Calculated properties

## pyrite-type PbO2
DFT (LDA) results
formation energy per atom: -1.1 eV per atom
observed: PbO2 (plattnerite, P42/mnm): formation enthalpy = -277.4 kJ/mol (298.15 K)

## Nb29N50 in #38
DFT-r2SCAN results
formation energy per atom: -0.9 eV per atom